Simulation summary

[DFT (r2SCAN)] rhombohedral Ba₂FeGa (space group No. 160): unit cell volume (hexagonal axes, Z = 3) = 466.3 Å³, volume per atom = 38.86 Å³
[r2SCAN+U] tetragonal PaPu₄O₁₀ (space group No. 87): volume of the conventional unit cell = 399.6 Å³, number of formula units Z = 2
[LAK] hexagonal AuRhO₂ (space group No. 194): conventional cell volume (8 atoms) = 108.0 Å³
[DFT (r2SCAN)] α2-trititanium aluminide: volume of the unit cell = 132.5 Å³, number of atoms in the cell = 8
[DFT (r2SCAN)] orthorhombic SmAuAl (space group No. 62): unit-cell volume (12 atoms) = 258.7 Å³
[DFT-PBEsol] Pd3Fe (space group P63/mmc): cell volume = 112.4 Å³, number of formula units Z = 2
[PET-OMAD-S (machine-learned potential)] triclinic bismuth disulfide (space group No. 2): cell volume (6 atoms) = 155.0 Å³, volume per atom = 25.83 Å³
[DFT-PBEsol] tetragonal lithium peroxide (space group No. 136): cell volume = 77.30 Å³, number of atoms in the cell = 8